We ran DFT (r2SCAN) on Nb5Ru4B [I4/mmm] (remark: the magnetic order is undecided) and found that its largest site-resolved magnetic moment is 0.15 Bohr magnetons, its μ_0M_s is 0.02 T, its absolute value of the spin polarization at EF is 25 % and its energy of the lowest non-ferromagnetic order relative to the ferromagnetic state is 3 meV per magnetic atom.

When stoiberite (Cu5V2O10) is calculated with r²SCANh (remark: the magnetic order is undecided), the largest site-resolved magnetic moment is 0.72 Bohr magnetons, the μ_0M_s is 0.06 T and the energy of the lowest non-ferromagnetic order relative to the ferromagnetic state is -7 meV per magnetic atom.

We ran DFT (r2SCAN) on ordered CoSe0.5S1.5 [P212121] and found that its largest site-resolved magnetic moment is 1.11 Bohr magnetons, its μ_0M_s is 0.26 T, its absolute value of the spin polarization at EF is 100 % and its energy of the lowest non-ferromagnetic order relative to the ferromagnetic state is 28 meV per magnetic atom.

We ran hybrid DFT (HSE06) on pyrochlore Cd2Ru2O7 and found that its largest site-resolved magnetic moment is 1.51 Bohr magnetons, its μ_0M_s is 0.00 T and its energy of the lowest non-ferromagnetic order relative to the ferromagnetic state is -65 meV per magnetic atom.